DFT results

## KEuP4O12 in P21
r2SCAN results
minimum phosphorus–oxygen bond distance d_min: 1.48 Å
minimum europium–oxygen bond distance d_min: 2.34 Å
minimum potassium–oxygen bond distance d_min: 2.77 Å

## Ta2C in Pnnm
r2SCAN results
minimum tantalum–carbon bond distance d_min: 2.16 Å

## In₂NCl₂ in No. 12
r²SCAN+rVV10 results
dNN(N–N): 1.10 Å
minimum indium–chlorine bond distance d_min: 2.66 Å

## C₁₁H₁₂O₇S in No. 11
r²SCAN+rVV10 results
minimum hydrogen–oxygen bond distance d_min: 0.99 Å
minimum carbon–hydrogen bond distance d_min: 1.08 Å
minimum carbon–oxygen bond distance d_min: 1.22 Å
dNN(C–C): 1.39 Å
minimum oxygen–sulfur bond distance d_min: 1.53 Å